FeRuNi₂Au₄ [P4mm, No. 99], periodic 2/2 multilayer
functional: DFT (PBEsol)
E_form: 0.13 eV atom⁻¹

LaAuCd₂ [Cmcm, No. 63]
functional: DFT (r2SCAN)
E_form: -0.58 eV atom⁻¹

MgTiRhTl [F4̄3m, No. 216]
functional: PET-OMat-S+D3(BJ) (machine-learned potential)
E_form: -0.20 eV atom⁻¹

SrCaAu₂ [Fm3̄m, No. 225]
functional: optPBE-vdW
E_form: -0.84 eV atom⁻¹

Cr2FeAl [Immm]
functional: DFT (r2SCAN)
E_form: 0.00 eV atom⁻¹

KSbF₄ [C2, No. 5]
functional: SevenNet-0 (machine-learned potential)
E_form: -2.54 eV atom⁻¹

Pd₂VMo₂Se₁₀ [P3̄m1, No. 164]
functional: rVV10
E_form: -0.32 eV atom⁻¹

Na₃Zn₂RhO₆ [C2/m, No. 12]
functional: DFT (r2SCAN)
E_form: -1.46 eV atom⁻¹

Pt₅Ni₄ [C2/m, No. 12]
functional: PET-OMat-S (machine-learned potential)
E_form: -0.07 eV atom⁻¹

hexagonal potassium antimonide
functional: r2SCAN+rVV10
E_form: -0.55 eV atom⁻¹
observed: formation enthalpy -188 kJ/mol (hexagonal DO18, 298 K)

CoF₃ (cobalt trifluoride) [P4/mbm, No. 127]
functional: r2SCAN+U
E_form: -2.11 eV atom⁻¹
observed: CoF3 (R-3c): formation enthalpy -790 kJ/mol (298 K)

Ni₂VTeSe₂ [P2₁/m, No. 11]
functional: r2SCAN+rVV10
E_form: -0.48 eV atom⁻¹

AgCu₂Al [I4/mmm, No. 139]
functional: MACE-MPA-0 (machine-learned potential)
E_form: -0.08 eV atom⁻¹

Ag₂AuZn₈ [C2/m, No. 12]
functional: DFT (r2SCAN)
E_form: 0.01 eV atom⁻¹

Sc₆NS₅ [C2/m, No. 12]
functional: DFT (r2SCAN)
E_form: -2.08 eV atom⁻¹

MnCoIn [I4mm, No. 107]
functional: hybrid DFT (HSE06)
E_form: -0.15 eV atom⁻¹